First-principles data

Q: What does PBEsol give for Nb2Si3C5 [R3m]?
A: The conventional cell volume (hexagonal axes) is 352.3 Å³ and the number of formula units Z is 3.

Task: estimate the HSE06 result for TaPd2Pt [P4/mmm].
Answer: conventional cell volume 61.29 Å³, number of atoms in the cell 4 and volume per atom 15.32 Å³

Q: What does r2SCAN give for La2RhCd [Fm-3m]?
A: The conventional cell volume (Z = 4) is 420.5 Å³.

Task: estimate the r2SCAN result for YIn3O6 [C2].
Answer: conventional cell volume 2171 Å³ and number of atoms in the cell 160

Q: What does r2SCAN-L give for ZrPtGe [F-43m]?
A: The conventional cell volume is 237.6 Å³ and the number of formula units Z is 4.

Q: What does r2SCAN+rVV10 give for TiAgZnGa [Pmmm]?
A: The conventional cell volume (4 atoms) is 62.40 Å³.

Q: What does PBE give for Ge4Si [C2/m]?
A: The conventional cell volume is 463.3 Å³ and the number of formula units Z is 4.

Q: What does PBE give for NiAg [R-3m]?
A: The conventional cell volume (hexagonal axes) is 86.47 Å³ and the number of formula units Z is 3.